Simulation summary

BiAg5Ba2Se3S3 [Cm, #8]; rev-vdW-DF2; electron effective mass 0.52 m₀